Calculated properties

* Ca2NiAl4Sn2 in I4/mmm: DFT-r2SCAN electronic density of states N(E_F) with SO coupling 0.34 per eV per atom
* CdI2-type GeI2: r²SCAN+rVV10 average on-site IFC (Ge) 48 N/m, average on-site IFC (I) 47 N/m
* SnCdGe2As4 in P1: DFT-PBEsol density of states within about 0.4 eV of the Fermi energy 0.226 states/eV per atom
* orthorhombic LiEuSb(100) slab in Pnma, terminated by half a layer of Eu over Li, Sb, Sb, Li, 2 Eu and Li: r²SCAN+rVV10 tensile surface stress τ averaged over in-plane directions 0.3 N/m
* Hg5S2Se2Te in I-4m2, (100) surface, 6.5 Å film: DFT-PBEsol surface energy γ 0.2 J m⁻²
* triclinic Bi6CdO4(PO4)4 in P-1: DFT-r2SCAN energy above hull (E_hull) 0.0 meV per atom, atomization energy per atom 4.69 eV per atom, D_calc 7.20 g cm⁻³, formation energy with SOC -1.845 eV per atom
* orthorhombic BaCaLaBiO6 in Cmme, spin-restricted: r²SCANh atomic volume 15 Å^3/atom
* monoclinic LaRuZn in P21/c: DFT-r2SCAN L* 80, color coordinate a* 2, CIE 1976 b* coordinate 2, CIELAB chroma C* 3
* cubic YScZnIn in P-43m: PET-MAD-S 1.6 (machine-learned potential) E_f -0.5 eV per atom
* NH4NiMoSe4 in P1: r²SCAN+rVV10 electron effective mass at 14° from the a axis 1.0 m₀, electron effective mass m* along a direction tilted 14° from the reciprocal axis b* 3.6 m₀, electron effective mass in a direction tilted 4 degrees from the perpendicular to the ab plane 17 m₀
* YCoNiB2 in I-4m2: DFT-r2SCAN nickel electric field gradient (V_zz) -0.30 ×10²¹ V/m², electric field gradient asymmetry η at the nickel nucleus 0.00, Ni quadrupolar coupling constant C_Q (absolute value) 1.17 MHz, highest NQR transition frequency for Ni 0.586 MHz, boron electric field gradient (V_zz) 0.80 ×10²¹ V/m², electric field gradient asymmetry η at the boron nucleus 0.42
* triclinic SeOF in P1: r²SCAN+rVV10 shifted to the HSE06 gap n at 589 nm along the indicatrix axis 16° from the crystallographic c axis 1.97, refractive index n at 37° from [010] (λ = 589 nm) 2.22, real part of the refractive index at 589 nm with the electric field 36° off the a axis 2.37
* hexagonal LuNbN2 in P63/mmc: DFT-r2SCAN effective hole mass parallel to the ab plane 0.068 m₀, c-axis hole effective mass 1.5 m₀
* rhombohedral Au3SbS3 in R3c: HSE06 + spin-orbit coupling intrinsic Seebeck coefficient along the a axis at 900 K -557 μV/K, c-axis Seebeck coefficient α_c (undoped, T = 900 K) -687 μV/K
* Rb3Rh2Br9 in P63/mmc, at 300 K: r²SCAN+rVV10 third-order force as a percentage of the second-order force for classical thermal displacements 22, percent 4-phonon contribution to τ⁻¹ of heat-carrying phonons 21, percentage contribution of tunneling to thermal conductivity 28
* orthorhombic CN6O in Pnma, (001) in-plane biaxial strain of +1.5%: r²SCAN+D3(BJ) (remark: doubtful) directional harmonic mean hole mass ⟨1/m_h*⟩⁻¹ 3.629 m₀